First-principles data

V2MoCr (space group Fm-3m), +1.5% uniaxial strain along [110]
functional: HSE06
lowest zone-centre optic mode frequency (negative when imaginary): 240.4 1/cm

Al10Cu2La (space group Fmmm, orthorhombic)
functional: r²SCAN
volume-specific absorption cross-section σ_abs/V of a small sphere in H₂O (400–700 nm): 8.1 μm²/μm³
volume-specific absorption cross-section σ_abs/V of a small sphere in H₂O (700–1350 nm): 1.9 μm²/μm³